1. Sn2PbS2I2 (space group C2/m): HSEsol magnetic moment per formula unit 0.00 μB
2. ZrHgS2 (space group P-1): rev-vdW-DF2 net magnetic moment 0.00 μB per formula unit
3. Mo2CaO4 (space group I-4m2): r²SCANh net magnetic moment 0.00 μB per formula unit
4. Ir2SiO6 (space group P2_1): r²SCAN (remark: the magnetic order is undecided) total spin moment 0.51 μB/formula unit
5. InFe2N (space group P6_3/mmc): PBEsol (remark: another spin order may be lower) total magnetic moment per formula unit 1.67 μB
6. Ni2EuGe2 (space group I4/mmm): PBE total magnetic moment per formula unit 0.00 μB
7. Pd4Mg9La11 (space group Cmmm): r²SCAN net magnetic moment 0.00 μB per formula unit
8. Mg6GeN2Se (space group Fm-3m): r²SCAN total spin moment per formula unit 0.00 μB
9. CoF2 (space group P42/mnm): LDA (remark: in its own antiferromagnetic order) total magnetic moment 0.00 μB per formula unit
10. SnThCdBr8 (space group I-4): optB86b-vdW total magnetic moment 0.00 μB per formula unit
11. MnZr(BO3)2 (space group R-3): r²SCAN+U magnetic moment 0.00 μB/formula unit
12. PdC (space group P-3): r²SCAN+rVV10 (remark: the magnetic order is undecided) total spin moment 0.4 μB per formula unit